Simulation summary

compound  symmetry  method  electrons outside the atoms per formula unit
Sc5Au2Sb  I4/mcm  r2SCAN  0.26
Sc2Pd  Fd-3m  r2SCAN  0.33
Sc3MgIn  Cmcm  r2SCAN  0.45
BaMgP  P4/nmm  r2SCAN+rVV10  0.09
Ba5Ga2As  I4/mcm  r2SCAN  0.09
Dy6Zn23  Fm-3m  r2SCAN  0.25
Y2ScC2  C2/m  r2SCAN  0.20
Mg14ZrMn  Amm2  r2SCAN  0.12